Within DFT (r2SCAN), FeNi4Pt3 (C2/m) is found to have a conventional cell volume (16 atoms) of 205.9 Å³.
Within WC, CaNiSi2 (R3m) is found to have a conventional cell volume (hexagonal axes, Z = 3) of 211.0 Å³.